## YbCoGa<sub>5</sub> (P4/mmm)
r²SCAN results
unit cell volume: 115.8 Å³
number of atoms in the cell: 7

## (C<sub>4</sub>H<sub>8</sub>O<sub>2</sub>)(C<sub>2</sub>I<sub>2</sub>) (C2/m)
r2SCAN+D4 results
unit cell volume: 470.5 Å³
number of formula units Z: 2
volume per atom: 13.07 Å³

## Si5CGe4 (Cm)
PET-MAD-S 1.6 (machine-learned potential) results
unit cell volume (Z = 2): 376.3 Å³
volume per atom: 18.82 Å³

## CuLuS2 (R-3m)
r²SCAN results
unit cell volume (hexagonal axes): 219.2 Å³
number of atoms in the cell: 12

## Hf<sub>2</sub>Zr<sub>2</sub>C<sub>3</sub>N (R-3m)
PET-OMat-S (machine-learned potential) results
unit cell volume (hexagonal axes, Z = 3): 302.7 Å³

## CuKrI (P4/nmm)
r2SCAN+D4 results
unit cell volume: 201.6 Å³
number of atoms in the cell: 6
volume per atom: 33.60 Å³

## Ga<sub>2</sub>AsN (Cm)
r²SCAN results
unit cell volume (24 atoms): 389.0 Å³

## delafossite PdCoO<sub>2</sub>
SevenNet-0 (machine-learned potential) results
unit cell volume (hexagonal axes): 142.6 Å³
number of atoms in the cell: 12

## Ba<sub>5</sub>AgZn<sub>4</sub> (P4/mmm)
r²SCAN results
unit cell volume (10 atoms): 340.6 Å³
volume per atom: 34.06 Å³

## Tl4Ti3F13 (I-4m2)
r2SCAN+U results
unit cell volume (40 atoms): 691.2 Å³

## LiTiPt<sub>2</sub> (Fm-3m)
PBEsol results
unit cell volume (16 atoms): 224.7 Å³
volume per atom: 14.04 Å³

## NiN<sub>2</sub>O<sub>2</sub>F<sub>4</sub> (Pnnm)
r2SCAN+rVV10 results
unit cell volume: 204.3 Å³
number of atoms in the cell: 18
volume per atom: 11.35 Å³

## LaFe<sub>3</sub>Al<sub>9</sub> (C2/m)
r²SCAN results
unit cell volume (Z = 2): 406.6 Å³

## PbCd4Al12S21 (Fmm2)
r2SCAN+rVV10 results
unit cell volume: 3426 Å³
number of formula units Z: 4

## NbSiC (P4/nmm)
r²SCAN results
unit cell volume: 71.36 Å³
number of atoms in the cell: 6

## CdZnP<sub>4</sub> (C222<sub>1</sub>)
HSEsol results
unit cell volume: 440.6 Å³
number of formula units Z: 4